crystal  space group  system  theory  remark  result
AlInO$_{2}$  R$\bar{3}$m, rhombohedral  at 600 K  DFT-r2SCAN  These force constants put the top of the spectrum at 704 cm⁻¹, where frozen waves give 798, so the fit is doubtful  frequency below which heat is carried in 100 nm grains (50%) 162 cm-1; frequency below which heat is carried in 100 nm grains (90%) 414 cm-1
Ba$_{2}$Bi$_{2}$O$_{13}$Si$_{4}$  C2/c, monoclinic  at 600 K  DFT-r2SCAN  -  frequency below which heat is carried in 100 nm grains (50%) 44 cm-1; frequency below which heat is carried in 100 nm grains (90%) 422 cm-1
As$_{2}$Co$_{2}$CuO$_{8}$  P$\bar{1}$, triclinic  at 600 K  r²SCAN+U  -  frequency below which heat is carried in 100 nm grains (50%) 71 cm-1; frequency below which heat is carried in 100 nm grains (90%) 188 cm-1
Ge$_{4}$Hf$_{5}$  Pnma, orthorhombic  at 300 K  DFT-r2SCAN  -  frequency below which heat is carried in 100 nm grains (50%) 52 cm-1; frequency below which heat is carried in 100 nm grains (90%) 111 cm-1
BaBAsS4  Pnma  at 300 K  r²SCAN+rVV10  -  frequency below which heat is carried in 100 nm grains (50%) 46 cm-1; frequency below which heat is carried in 100 nm grains (90%) 118 cm-1
CrS$_{8}$Zr$_{3}$  R$\bar{3}$m, rhombohedral  at 300 K  r²SCAN+rVV10  -  frequency below which heat is carried in 100 nm grains (50%) 47 cm-1; frequency below which heat is carried in 100 nm grains (90%) 114 cm-1
In$_{2}$SeSn  I$\bar{4}$2d, tetragonal  at 600 K  r²SCAN+rVV10  -  frequency below which heat is carried in 100 nm grains (50%) 31 cm-1; frequency below which heat is carried in 100 nm grains (90%) 87 cm-1
KHC$_{3}$O$_{2}$  P2$_{1}$/c, monoclinic  at 300 K  DFT-r2SCAN  -  frequency below which heat is carried in 100 nm grains (50%) 47 cm-1; frequency below which heat is carried in 100 nm grains (90%) 108 cm-1
GdAlO3  R-3c  at 600 K  DFT-r2SCAN  -  frequency below which heat is carried in 100 nm grains (50%) 291 cm-1; frequency below which heat is carried in 100 nm grains (90%) 587 cm-1
Al$_{2}$O$_{6}$Sr$_{3}$  I4/mmm, tetragonal  at 600 K  DFT-r2SCAN  -  frequency below which heat is carried in 100 nm grains (50%) 121 cm-1; frequency below which heat is carried in 100 nm grains (90%) 461 cm-1
Bi$_{2}$CaO$_{4}$  C2/m, monoclinic  at 300 K  DFT-r2SCAN  -  frequency below which heat is carried in 100 nm grains (50%) 64 cm-1; frequency below which heat is carried in 100 nm grains (90%) 258 cm-1
C$_{2}$Na$_{2}$Pd  P$\bar{3}$m1, trigonal  at 300 K  DFT-r2SCAN  -  frequency below which heat is carried in 100 nm grains (50%) 74 cm-1
RbS$_{8}$Sn$_{4}$  C2/m, monoclinic  at 600 K  r²SCAN+rVV10  -  frequency below which heat is carried in 100 nm grains (50%) 60 cm-1; frequency below which heat is carried in 100 nm grains (90%) 148 cm-1
SrMg2O3  Immm  at 600 K  DFT-r2SCAN  -  frequency below which heat is carried in 100 nm grains (50%) 227 cm-1; frequency below which heat is carried in 100 nm grains (90%) 453 cm-1
Ca$_{3}$CuO$_{6}$Rh  C2/c, monoclinic  at 600 K  DFT-r2SCAN  -  frequency below which heat is carried in 100 nm grains (50%) 79 cm-1; frequency below which heat is carried in 100 nm grains (90%) 264 cm-1
Sc2Te3  P-31c  at 600 K  r²SCAN+rVV10  -  frequency below which heat is carried in 100 nm grains (50%) 43 cm-1; frequency below which heat is carried in 100 nm grains (90%) 90 cm-1